At the DFT-LDA level, Rh₄Au₂Ni₅ (P1̄) (remark: another spin order may be lower) shows a magnetic moment of 2.52 μB/formula unit.
At the BEEF-vdW level, Sc₄MnCrCo₆ (C2/m) (remark: another spin order may be lower) shows a magnetic moment of 8.12 μB/formula unit.
At the DFT (r2SCAN) level, RuIrZn₆ (P3̄m1) shows a magnetic moment of 0.00 μB/formula unit.
At the DFT (r2SCAN) level, Th₂Ge₃ (Immm) shows a magnetic moment of 0.00 μB/formula unit.
According to hybrid DFT (HSE06), Li₆Mg₃Si₂ (Pmm2) has a magnetic moment of 0.00 μB/formula unit.
According to hybrid DFT (HSE06), Th10Sn3O26 (P2/c) has a magnetic moment of 0.00 μB/formula unit.
According to r²SCAN+U, LuPaF₈ (P4̄2m) has a magnetic moment of 0.00 μB/formula unit.
At the DFT (r2SCAN) level, full-Heusler Fe₂VAl shows a magnetic moment of 0.00 μB/formula unit.
At the r²SCAN+rVV10 level, CsK₂P (Fm3̄m) shows a magnetic moment of 0.00 μB/formula unit.
According to r²SCAN+rVV10, BaWC2 (P1) (remark: the magnetic order is undecided) has a magnetic moment of 0.05 μB/formula unit.
At the PBE0 level, SrBeO2 (R-3c) shows a magnetic moment of 0.00 μB/formula unit.
At the DFT (r2SCAN) level, NpFe₂Ge₂ (C2/m) shows a magnetic moment of 0.00 μB/formula unit.
According to DFT (r2SCAN), Ba₂AgGaO₄ (P4/mmm) has a magnetic moment of 0.00 μB/formula unit.
According to r²SCAN+rVV10, Co₃Ni₃Cu (P6₃/m) has a magnetic moment of 7.95 μB/formula unit.
According to r²SCAN+rVV10, Sr₄Pt₃Cu (Pmm2) has a magnetic moment of 0.00 μB/formula unit.
According to DFT (r2SCAN), K₃Cd₂SbO₆ (C2/m) has a magnetic moment of 0.00 μB/formula unit.
According to DFT (r2SCAN), FeCoAl₂ (Imma) has a magnetic moment of 0.00 μB/formula unit.
According to r²SCAN+D4, Mo6P5Te2 (R3m) has a magnetic moment of 0.00 μB/formula unit.
At the DFT (r2SCAN) level, Fe₂CoPt₂MnNi₂ (C2/m) (remark: doubtful; another spin order may be lower) shows a magnetic moment of 13.98 μB/formula unit.
At the DFT (r2SCAN) level, Ba₂PVO₆ (P4/mmm) (remark: another spin order may be lower) shows a magnetic moment of 1.82 μB/formula unit.
According to r²SCAN+rVV10, Rb2HgAuI6 (C2/m) has a magnetic moment of 0.00 μB/formula unit.
At the DFT (r2SCAN) level, La₃Sc₂AlO₉ (P1̄) shows a magnetic moment of 0.00 μB/formula unit.
At the r²SCAN+U level, BaSrCoF₆ (P3̄1c) shows a magnetic moment of 3.00 μB/formula unit.
At the DFT (PBEsol) level, Pr₂TiCoO₆ (Fm3̄m) (remark: another spin order may be lower) shows a magnetic moment of 4.12 μB/formula unit.